Simulation summary

* NaCu2NbS4 (No. 40): r2SCAN meta-GGA distance to the next valence band 0.00 eV